Calculated properties

Formula  Symmetry  Functional  Remark  Result
Sc₁₁Hg₄B₂₀  P6̄m2  DFT (r2SCAN)  -  unit cell volume 414.4 Å³; number of formula units Z 1
Al₂GeO₅  Cc  hybrid DFT (HSE06)  -  unit cell volume 287.4 Å³; number of atoms in the cell 32
iron(II) oxide  P4₂/mmc  DFT (PBE)  not the ground state  unit cell volume 40.87 Å³; number of formula units Z 2
KTlCu₄Nb₂S₈  Pm  hybrid DFT (HSE06)  -  unit cell volume 395.3 Å³; number of atoms in the cell 16